Computed values

Compound & Symmetry & Theory & Result \\
\hline
MgRh4Zn2In & P4/mmm & DFT-r2SCAN & volume of the conventional unit cell 115.4 Å³; number of atoms in the cell 8 \\
Ca2AgSn & Amm2 & DFT-PBE & unit cell volume 225.1 Å³; number of formula units Z 2 \\
NbMo2S4 & C2/m & PET-OMat-S (machine-learned potential) & volume of the conventional unit cell (Z = 2) 235.3 Å³ \\
WSi3C4 & R3m & GFN1-xTB (tight binding) & volume of the conventional unit cell (hexagonal axes, Z = 3) 284.5 Å³ \\
Cu2C & Pnnm & AM05 & volume of the unit cell 62.23 Å³; number of formula units Z 2 \\
La3TiBi5 & P63/mcm & DFT-PBEsol & volume of the conventional unit cell (18 atoms) 515.7 Å³ \\
K3BiOSe3 & R3m & DFT-r2SCAN & unit-cell volume (hexagonal axes, Z = 3) 723.6 Å³ \\
OsIrS4 & P2/m & rVV10 & cell volume (Z = 1) 110.0 Å³; volume per atom 18.33 Å³ \\
Ga3NPSb & P3m1 & DFT-PBEsol & unit cell volume (Z = 1) 117.2 Å³ \\
TiCd & P4/nmm & DFT-r2SCAN & unit cell volume 75.25 Å³; number of atoms in the cell 4 \\
Pd4In3Ga & Pm-3m & DFT-r2SCAN & conventional cell volume 154.2 Å³; number of atoms in the cell 8 \\
HfZrN2 & P-6m2 & MACE-MPA-0 (machine-learned potential) & unit cell volume 47.83 Å³; number of formula units Z 1 \\
BaGd2Te3 & C2/m & DFT-PBEsol & conventional cell volume 390.5 Å³; number of formula units Z 2 \\
GdZn3O4 & P-1 & DFT-r2SCAN & unit cell volume 422.1 Å³; number of atoms in the cell 32 \\
Ti2Sn & P63/mmc & PET-OMat-S (machine-learned potential) & unit cell volume (6 atoms) 110.5 Å³ \\
Sr4Zn4BiAs3F4 & I4mm & DFT-r2SCAN & volume of the conventional unit cell (32 atoms) 643.4 Å³ \\
PdNiSi2 & Pmn21 & DFT-PBEsol & unit-cell volume (Z = 2) 106.0 Å³ \\
InTaSe2 & P-6m2 & r2SCAN+rVV10 & unit cell volume 93.40 Å³; number of formula units Z 1 \\
copper germanate & P21/c & DFT-r2SCAN & unit-cell volume 204.2 Å³; number of formula units Z 4; volume per atom 10.21 Å³ \\
YAuGe & P63mc & DFT-PBE & volume of the unit cell 127.4 Å³; number of atoms in the cell 6 \\
WAl & P4/nmm & DFT-r2SCAN & unit cell volume 61.36 Å³; number of formula units Z 2 \\
Tl3Pa2PuTe6 & C2/m & r2SCAN+rVV10 & unit cell volume (24 atoms) 829.0 Å³ \\
TiCu3Al2 & P63/mmc & DFT-r2SCAN & volume of the unit cell (Z = 2) 161.9 Å³ \\
VGeS4 & I41md & HSE12s & unit cell volume 443.8 Å³; number of atoms in the cell 24; volume per atom 18.49 Å³ \\